Computed values

At the r2SCAN level, GaIn2Sr in Amm2 shows an electric field gradient Vzz at Ga of 1.38 ×10²¹ V/m², an asymmetry parameter η of the Ga EFG tensor of 0.47, a magnitude of the Ga quadrupole coupling constant of 5.71 MHz and a highest Ga NQR frequency of 2.95 MHz.